AgF₆Ta in P-31c, trigonal | r2SCAN | heat capacity at constant volume (50 K): 65.6 J/(mol K) | heat capacity at constant volume (100 K): 106.4 J/(mol K) | heat capacity at constant volume (200 K): 148.0 J/(mol K) | heat capacity at constant volume (298 K): 168.8 J/(mol K) | heat capacity at constant volume (600 K): 189.6 J/(mol K) | heat capacity at constant volume (1000 K): 196.0 J/(mol K)
Bi₂MnTe₄ in R-3m, rhombohedral | r²SCAN+rVV10 | heat capacity at constant volume (50 K): 104.3 J/(mol K) | heat capacity at constant volume (100 K): 150.5 J/(mol K) | heat capacity at constant volume (200 K): 168.0 J/(mol K) | heat capacity at constant volume (298 K): 171.5 J/(mol K) | heat capacity at constant volume (600 K): 173.6 J/(mol K) | heat capacity at constant volume (1000 K): 174.3 J/(mol K)
O₃VZn in P-1, triclinic | r²SCAN+U | heat capacity at constant volume (50 K): 12.5 J/(mol K) | heat capacity at constant volume (100 K): 35.5 J/(mol K) | heat capacity at constant volume (200 K): 73.0 J/(mol K) | heat capacity at constant volume (298 K): 94.0 J/(mol K) | heat capacity at constant volume (600 K): 115.0 J/(mol K) | heat capacity at constant volume (1000 K): 121.0 J/(mol K)
Li4PbSnO6 in C2 | r2SCAN | heat capacity at constant volume (50 K): 35 J/(mol K) | heat capacity at constant volume (100 K): 98 J/(mol K) | heat capacity at constant volume (200 K): 194 J/(mol K) | heat capacity at constant volume (298 K): 240 J/(mol K) | heat capacity at constant volume (600 K): 282 J/(mol K) | heat capacity at constant volume (1000 K): 293 J/(mol K)